{"formula": "CuSbTe", "sg": "Pnma", "xc": "SOGGA", "volume of the conventional unit cell (Z = 4) [Å³]": 327.7}
{"formula": "Ti2O", "sg": "Cmcm", "xc": "GFN1-xTB (tight binding)", "volume of the unit cell [Å³]": 152.4, "number of atoms in the cell": 12}
{"formula": "CuHf2Sb3", "sg": "P-4m2", "xc": "DFT-r2SCAN", "unit-cell volume (6 atoms) [Å³]": 130.2, "volume per atom [Å³]": 21.71}
{"formula": "LaPd", "sg": "Fm-3m", "xc": "DFT-PBE", "unit cell volume (Z = 4) [Å³]": 221.7}
{"formula": "C3H3BrN2O3", "sg": "P2_1/m", "xc": "r2SCAN+D3(BJ)", "unit-cell volume [Å³]": 282.0, "number of formula units Z": 2}
{"formula": "InTe", "sg": "C2/m", "xc": "vdW-DF2", "conventional cell volume [Å³]": 333.1, "number of formula units Z": 4}
{"formula": "CrPt5", "sg": "P4/mmm", "xc": "DFT-r2SCAN", "unit cell volume (Z = 1) [Å³]": 90.08, "volume per atom [Å³]": 15.01}
{"formula": "Hf3Au2", "sg": "P4_2/mnm", "xc": "DFT-PBE", "conventional cell volume (20 atoms) [Å³]": 408.4}
{"formula": "Na2NiPtO4", "sg": "P2/m", "xc": "r2SCAN+U", "volume of the unit cell (Z = 1) [Å³]": 86.00}
{"formula": "Ba2SrAlO", "sg": "P4/mmm", "xc": "vdW-DF3-opt1", "cell volume [Å³]": 150.0, "number of atoms in the cell": 5, "volume per atom [Å³]": 30.00}
{"formula": "PbTiO4", "sg": "P2/c", "xc": "r2SCAN+rVV10", "cell volume V (Z = 2) [Å³]": 140.9, "volume per atom [Å³]": 11.74}
{"formula": "Ta2Se", "sg": "P4/nmm", "xc": "DFT (LDA)", "volume of the unit cell [Å³]": 108.2, "number of formula units Z": 2, "volume per atom [Å³]": 18.03}
{"formula": "2H-NbSe2", "sg": "P6_3/mmc", "xc": "r2SCAN+rVV10", "unit-cell volume (Z = 2) [Å³]": 134.3}
{"formula": "Li2Mg2Hg3Al2S9", "sg": "P1", "xc": "r2SCAN+rVV10", "conventional cell volume [Å³]": 396.5, "number of formula units Z": 1, "volume per atom [Å³]": 22.03}
{"formula": "Rb2TeSe3", "sg": "P2_1/c", "xc": "r2SCAN+rVV10", "volume of the conventional unit cell [Å³]": 859.7, "number of formula units Z": 4}
{"formula": "MnPdF4", "sg": "Cmmm", "xc": "r2SCAN+U", "cell volume [Å³]": 164.6, "number of atoms in the cell": 12, "volume per atom [Å³]": 13.72}
{"formula": "RbNaCdTeSe", "sg": "Ama2", "xc": "DFT-PBEsol", "cell volume V (20 atoms) [Å³]": 644.6}
{"formula": "Pt8SnGe", "sg": "C2/m", "xc": "BEEF-vdW", "unit cell volume [Å³]": 355.5, "number of formula units Z": 2}
{"formula": "CaAuZn2Pb", "sg": "I4mm", "xc": "r2SCAN+SOC", "cell volume V (Z = 2) [Å³]": 220.3, "volume per atom [Å³]": 22.03}
{"formula": "WNbGeSi3", "sg": "P4/mmm", "xc": "DFT-r2SCAN", "unit cell volume (12 atoms) [Å³]": 172.5}
{"formula": "TaTi2Fe3As3", "sg": "Amm2", "xc": "DFT-r2SCAN", "volume of the conventional unit cell [Å³]": 242.4, "number of atoms in the cell": 18}
{"formula": "CaLa2GeO6", "sg": "R-3", "xc": "DFT-HSE06", "unit-cell volume (hexagonal axes) [Å³]": 393.0, "number of formula units Z": 3}
{"formula": "Ba5Zn6", "sg": "P-6m2", "xc": "SCAN+rVV10", "unit-cell volume (11 atoms) [Å³]": 329.4, "volume per atom [Å³]": 29.94}
{"formula": "GeBi4Te7", "sg": "P-3m1", "xc": "DFT (LDA)", "volume of the conventional unit cell [Å³]": 381.4, "number of formula units Z": 1, "volume per atom [Å³]": 31.78}
{"formula": "Al2VS4", "sg": "P-3m1", "xc": "r2SCAN+rVV10", "cell volume V (7 atoms) [Å³]": 139.7}
{"formula": "YRh2Si", "sg": "R-3m", "xc": "DFT-PBE", "cell volume (hexagonal axes) [Å³]": 604.4, "number of formula units Z": 9, "volume per atom [Å³]": 16.79}
{"formula": "CaHgTi2O6", "sg": "P42/nmc", "xc": "DFT-r2SCAN", "cell volume (Z = 4) [Å³]": 450.4}
{"formula": "NbSn2Te6", "sg": "C2/m", "xc": "DFT-PBEsol", "unit cell volume (Z = 2) [Å³]": 526.7}
{"formula": "FeCoPd2", "sg": "I4/mmm", "xc": "DFT-PBEsol", "unit-cell volume [Å³]": 103.7, "number of atoms in the cell": 8}
{"formula": "ordered Mo0.5W0.5O3", "sg": "P4mm", "xc": "DFT-r2SCAN", "volume of the conventional unit cell [Å³]": 112.5, "number of atoms in the cell": 8}
{"formula": "K2MnRuO4", "sg": "P2/m", "xc": "r2SCAN+U", "volume of the conventional unit cell (Z = 1) [Å³]": 104.6}
{"formula": "HfTaN2", "sg": "I4_1/amd", "xc": "SOGGA", "cell volume [Å³]": 172.8, "number of atoms in the cell": 16}